Y6Ga2S (P21/c) | r²SCAN | elastic shear modulus: 34.7 GPa | Young's modulus E: 86.9 GPa | ν: 0.25 | calculated density: 4.80 g/cc | B: 58.5 GPa | universal anisotropy index A^U: 0.32
Zn₂SnSb₃ (Cc, #9) | r2SCAN+rVV10 | partial DOS of Zn 3d states at EF per eV and Zn atom: 0.027 | partial DOS of Sn 5s states at EF per eV and Sn atom: 0.011 | partial DOS of Sn 5p states at EF per eV and Sn atom: 0.13 | partial DOS of Sb 5s states at EF per eV and Sb atom: 0.013 | partial DOS of Sb 5p states at EF per eV and Sb atom: 0.64
Ni/diamond(110) metal-semiconductor junction | r2SCAN with HSE06 band edges (remark: this method failed its lab check) | Schottky barrier to the conduction band: 4.16 eV | Schottky barrier to the valence band: 1.14 eV; vs observed: Ni on C (diamond): Schottky barrier for electrons = 4.3 eV (film, (111) face, P-doped, oxygen-terminated surface, approximate, same for other metals), Schottky barrier for holes = 0.61 eV (film, (100) face, 298 to 773 K, B-doped about 1e17 cm-3, I-V thermionic emission fit)
MgAu₂ZnGa (P3m1, #156) | r²SCAN | wavenumber of the lowest-lying optical phonon at the Brillouin zone centre (negative if imaginary): 59.38 1/cm